At the r2SCAN with HSE06 band edges level, Ge substituting for Sb in Hf2ZrPt4Sb4 (space group No. 121) (on the 4e position, fractional coordinates 0, 0, 0.27) shows a transition level above valence band (0/-1) of 0.02 eV and a transition level below conduction band (0/-1) of 1.45 eV.